| Compound | Symmetry | Functional | Remark | Formation energy [eV per atom] |
|---|---|---|---|---|
| tetragonal Ru4Ni | #87 | PBEsol | - | 0.31 |
| monoclinic In5PAs2Sb2 | #12 | MS-PBEl | doubtful: it includes the strain energy of another functional's geometry | 0.01 |